Simulation summary

Within DFT-r2SCAN, Sc<sub>6</sub>CuAs<sub>2</sub> (space group P-62m) is found to have an average Sc Bader charge of 1.24 e, an average Cu Bader charge of -2.98 e and an average As Bader charge of -2.23 e.
ScCrPt<sub>4</sub>Ga<sub>2</sub> (space group P4/mmm) was studied in DFT-r2SCAN, where its average Sc Bader charge equals 1.64 e, its average Cr Bader charge equals 1.01 e, its average Pt Bader charge equals -0.95 e and its average Ga Bader charge equals 0.57 e.
Within DFT-r2SCAN, CaNi<sub>4</sub>Sb<sub>12</sub> (space group Im-3) is found to have an average Ca Bader charge of 1.40 e, an average Ni Bader charge of -0.24 e and an average Sb Bader charge of -0.04 e.
Within DFT-r2SCAN, ScZrCoRu (space group P4mm) is found to have an average Sc Bader charge of 1.50 e, an average Zr Bader charge of 1.44 e, an average Co Bader charge of -1.30 e and an average Ru Bader charge of -1.65 e.
K<sub>3</sub>Li<sub>2</sub>ZnF<sub>8</sub> (space group C2/m) was studied in DFT-r2SCAN, where its average K Bader charge equals 0.90 e, its average Li Bader charge equals 0.90 e, its average Zn Bader charge equals 1.51 e and its average F Bader charge equals -0.75 e.
La<sub>3</sub>NiAl<sub>2</sub>O<sub>9</sub> (space group P321) was studied in r²SCAN+U, where its average La Bader charge equals 2.15 e, its average Ni Bader charge equals 1.45 e, its average Al Bader charge equals 2.59 e and its average O Bader charge equals -1.45 e.
Within DFT-r2SCAN, Ca4La2As3O2 (space group I4/mmm) is found to have an average Ca Bader charge of 1.43 e, an average La Bader charge of 1.62 e, an average As Bader charge of -2.01 e and an average O Bader charge of -1.48 e.
ScPSe (space group Pnma) was studied in DFT-r2SCAN, where its average Sc Bader charge equals 1.72 e, its average P Bader charge equals -0.61 e and its average Se Bader charge equals -1.11 e.
Ti<sub>2</sub>FeNiPt<sub>2</sub>Ga<sub>2</sub> (space group P-4m2) was studied in DFT-r2SCAN, where its average Ti Bader charge equals 1.48 e, its average Fe Bader charge equals -0.09 e, its average Ni Bader charge equals -0.38 e, its average Pt Bader charge equals -1.58 e and its average Ga Bader charge equals 0.33 e.
Within DFT-r2SCAN, RbKPtC<sub>2</sub> (space group P3m1) is found to have an average Rb Bader charge of 0.79 e, an average K Bader charge of 0.81 e, an average Pt Bader charge of -0.38 e and an average C Bader charge of -0.61 e.
Ca(SH)Cl (space group C2/m) was studied in r²SCAN+rVV10, where its average Ca Bader charge equals 1.57 e, its average H Bader charge equals 0.00 e, its average S Bader charge equals -0.76 e and its average Cl Bader charge equals -0.82 e.
Within DFT-r2SCAN, Hf<sub>6</sub>Co<sub>2</sub>N (space group P2<sub>1</sub>/c) is found to have an average Hf Bader charge of 1.10 e, an average Co Bader charge of -2.32 e and an average N Bader charge of -1.98 e.
TiOF2 (space group C2221) was studied in r²SCAN+rVV10, where its average Ti Bader charge equals 2.44 e, its average O Bader charge equals -1.01 e and its average F Bader charge equals -0.71 e.
Within r²SCAN+rVV10, SiPF (space group P3m1) is found to have an average Si Bader charge of 2.51 e, an average P Bader charge of -1.62 e and an average F Bader charge of -0.89 e.
Within r²SCAN+rVV10, RbAuI<sub>2</sub>Br (space group C2/m) is found to have an average Rb Bader charge of 0.86 e, an average Au Bader charge of 0.16 e, an average I Bader charge of -0.28 e and an average Br Bader charge of -0.47 e.
Within DFT-r2SCAN, Li5ReO6 (space group C2/m) is found to have an average Li Bader charge of 0.90 e, an average Re Bader charge of 3.10 e and an average O Bader charge of -1.27 e.